Simulation summary

Calculations on Bi4SeS2 (space group No. 166) with r2SCAN+D4 yield a formation energy of -0.28 eV/atom. Calculations on CB electrons in BaSc2F8 (space group No. 12) with r2SCAN + spin-orbit coupling (remark: The electrons are so heavy that they may hop rather than move in bands, which the calculation assumes) yield a Seebeck coefficient at 900 K (doping 1e+18 per cm³) of -850 μV/K, a Seebeck coefficient at 900 K (doping 1e+19 per cm³) of -651 μV/K, a Seebeck coefficient at 900 K (doping 1e+20 per cm³) of -453 μV/K and a Seebeck coefficient at 900 K (doping 1e+21 per cm³) of -254 μV/K. With r2SCAN shifted to the HSE06 gap, we obtain for Rb2Ag(CO3)2 (space group No. 12) a refractive index at long wavelengths of 2.44, an electronic permittivity of 5.95, a birefringence at long wavelengths of 1.908, a birefringence at 589 nm of 0.497, an onset of direct absorption at 1 per μm of 1.83 eV and a computed onset above band gap of 0.01 eV. Calculations on amorphous Ge24Sb8Se68 with r2SCAN+D3 (remark: a learned potential made the glass) yield a formation energy of -0.171 eV/atom. Calculations on the (331) surface plane of cubic BaF2 (F-terminated, with Ba beneath, from the bulk band edges) with r²SCAN yield a surface ionization energy of 7.36 eV. Calculations on the (10-14) surface plane of LiSrBiMoO6 (space group No. 146) with r²SCAN yield a surface energy of 0.60 J/m2. With r2SCAN+SOC, we obtain for B4NP2As (space group No. 25) a volume of 10.6 Å³/atom. With MACE-MPA-0 (machine-learned potential), we obtain for eta-AuSn4 (space group No. 68) (uniaxially strained by +1.6% along [001]) a lowest optical phonon at the zone centre (negative if imaginary) of 13.54 cm⁻¹. Calculations on olivine-type MgAl2S4 with r²SCAN yield a rms displacement along one axis at 0 K (Mg) of 0.060 Å, a rms displacement along one axis at 0 K (Al) of 0.052 Å and a rms displacement along one axis at 0 K (S) of 0.050 Å. Calculations on Ag2SeCl (space group No. 14) with r²SCAN yield an energy above hull of 14 meV/atom, a cohesive energy of 2.76 eV/atom and a density of 6.13 g/cm³. With r2SCAN+U, we obtain for CrReO4 (space group No. 12) an absorption of a small sphere in water (400 to 700 nm) of 8.4 μm²/μm³ and an absorption of a small sphere in water (700 to 1350 nm) of 3.4 μm²/μm³. Calculations on Zn3PCl3 (space group No. 6) with HSE06 yield a computed band gap of 2.74 eV. Calculations on SiP2O7 (space group No. 176) with r²SCAN yield a mean longitudinal polar phonon of 110 meV. Calculations on an aluminum atom occupying a zirconium lattice site (AlZr) in Na2CaZrSi2O7F2 (space group No. 14) with r2SCAN with HSE06 band edges (remark: further charges may be stable) yield an emission width at 300 K (electron capture at charge 0) of 0.84 eV. Calculations on Sc2In3PuTe6 (space group No. 12) with r2SCAN+rVV10 yield a formation energy of -0.97 eV/atom. With r²SCAN, we obtain for KPO2F2 (space group Pnma) an energy above hull of 4 meV/atom, a cohesive energy of 4.65 eV/atom and a density of 2.51 g/cm³. With HSE06, we obtain for C8H17NO8 (space group P-1) a computed least direct gap of 6.25 eV and a computed band gap with spin-orbit coupling of 6.14 eV. Calculations on PbTiO4 (space group No. 13) with r2SCAN+rVV10 yield a computed least direct gap of 2.03 eV. With r2SCAN+U+rVV10 shifted to the HSE06 gap, we obtain for Rb3MoO4 (space group No. 31) a computed onset above band gap of 0.40 eV, an onset of direct absorption at 10 per μm of 5.26 eV, a direct absorption at 589 nm of 1.1 per μm and an efficiency of an ideal solar cell 0.5 μm thick by direct absorption of 18.3 %. Calculations on BaZrO3 (space group No. 74) with r²SCAN yield an energy above hull of 0.0 meV/atom, a cohesive energy of 6.85 eV/atom and a density of 6.18 g/cm³. As measured, BaZrO3 (cubic perovskite, Pm-3m) has a density of 6.23 g/cm³ (theoretical density). With r²SCAN, we obtain for Mo2B3 (space group No. 63) an absorption of a small sphere in water (400 to 700 nm) of 15 μm²/μm³ and an absorption of a small sphere in water (700 to 1350 nm) of 3.0 μm²/μm³. With r²SCAN, we obtain for a sulfur atom occupying a bismuth lattice site (SBi) in La2AsBi (space group No. 166) (1-in-7 replacement) (remark: doubtful: the average over energy may be far from the value at the Fermi level itself, and can even change the other way) a density of states within about 0.4 eV of the Fermi level of 0.171 states/eV per atom. With r2SCAN+rVV10, we obtain for rock salt PbSe a computed band gap of 0.57 eV. As measured, it has a band gap of 0.28 eV (300 K, direct). With r2SCAN+rVV10, we obtain for C22H42Cl4N4Pd (space group No. 12) an energy above hull of 129 meV/atom, a cohesive energy of 4.28 eV/atom and a density of 1.52 g/cm³. Calculations on Dy3WO6(BO3) (space group No. 173) with r²SCAN yield a rms displacement at 298 K (O, c) of 0.082 Å and a rms displacement at 298 K (O, perpendicular to c) of 0.082 Å. With r²SCAN, we obtain for Ti8MnPd3 (space group No. 123) a states at the Fermi level per eV per atom of its element (Ti 3d) of 0.80, a states at the Fermi level per eV per atom of its element (Mn 3d) of 1.28 and a states at the Fermi level per eV per atom of its element (Pd 4d) of 0.20. Calculations on TaNi3Al2 (space group No. 123) with r²SCAN yield a shear modulus of 73.2 GPa, a Young's modulus of 195 GPa, a Poisson ratio of 0.33, a density of 9.12 g/cm³, a hydrostatic bulk modulus of 194 GPa and a universal anisotropy index of 2.7. Calculations on Y6Au2Se (space group No. 14) with r²SCAN yield a magnetisation of 0.067 T and a spin polarisation at Fermi level of 2 %. With GGA-PBEsol, we obtain for In3RhGa2 (space group Immm) (on the lattice of Mg3RhGa2) a lowest optical phonon at the zone centre (negative if imaginary) of 37.95 cm⁻¹. With r²SCAN, we obtain for YSc2Pt3 (space group No. 123) a bulk modulus of 139 GPa. With r2SCAN+rVV10 shifted to the HSE06 gap, we obtain for CH3CsN2O (space group No. 19) a refractive index at long wavelengths of 1.66, an electronic permittivity of 2.74, a refractive index at 589 nm of 1.68, a birefringence at long wavelengths of 0.038, a birefringence at 589 nm of 0.043 and a Abbe number of 48. With r²SCAN, we obtain for BaPt2Al9 (space group No. 141) a plasma frequency of 3.29 eV, a rms Fermi velocity of 4.58 ×10⁵ m/s, a resistivity times mean free path of 23.4 ×10⁻¹⁶ Ω m², a lowest plasma frequency of 2.35 eV, a highest plasma frequency of 4.64 eV and a resistivity times mean free path along best axis of 13.3 ×10⁻¹⁶ Ω m².